Calculations on CsOH in Pnma with r²SCAN yield a heat capacity at 50 K and constant volume of 26.7 J/(mol K), a heat capacity at 100 K and constant volume of 40.2 J/(mol K), a heat capacity at 200 K and constant volume of 48.9 J/(mol K), a heat capacity at 298 K and constant volume of 54.3 J/(mol K), a heat capacity at 600 K and constant volume of 62.1 J/(mol K) and a heat capacity at 1000 K and constant volume of 66.0 J/(mol K). When CsOH (Cmcm) is measured, the heat capacity is 67.9 J/(mol K) (298 K). Calculations on PdSnS in Pca2_1 with r²SCAN yield a vibrational entropy at 50 K of 8.4 J/(mol K), a vibrational entropy at 100 K of 30.0 J/(mol K), a vibrational entropy at 200 K of 68.1 J/(mol K), a vibrational entropy at 298 K of 94.8 J/(mol K), a vibrational entropy at 600 K of 144.9 J/(mol K) and a vibrational entropy at 1000 K of 182.7 J/(mol K). Calculations on Ni2TeSe3 in Pm with PBEsol+DMFT yield a Sommerfeld parameter γ of 6.990 mJ/(mol K²). With r²SCAN, we obtain for MnCoGe in P3m1 a mass-specific heat capacity at 300 K of 0.384 J g⁻¹ K⁻¹ and a molar electronic heat capacity Ce of 0.9 J/(mol K).